Simulation summary

1. InAl5AsSb5 [P3m1], at 3 GPa: DFT-HSE06 change in volume -4.671 %
2. Sn2Pb2SSe3 [P3m1], at 3 GPa: DFT-r2SCAN change in volume -7.779 %
3. 1T-tin diselenide, under 2 GPa pressure: r²SCAN+D3(BJ) change in volume -5.778 %
4. rhombohedral Ga₄N₃P [#160], under 6 GPa pressure: DFT-r2SCAN change in volume -3.668 %
5. In7Te10 [R32], at 4.5 GPa: DFT-r2SCAN change in volume -14.89 %
6. rhombohedral Te₂As₂S [#166], under 2 GPa pressure: rev-vdW-DF2 change in volume -4.567 %
7. tetragonal SrTe₃ [#113], under 0.5 GPa pressure: DFT-HSE06 change in volume -1.576 %
8. HfZr2Ti2O10 [R3m], at 5 GPa: DFT-r2SCAN change in volume -1.808 %
9. rhombohedral In₃Ga₄P₃Sb₄ [#160], under 8 GPa pressure: DFT-r2SCAN change in volume -10.55 %
10. hexagonal molybdenum dinitride [#194], under 10 GPa pressure: DFT-r2SCAN change in volume -2.760 %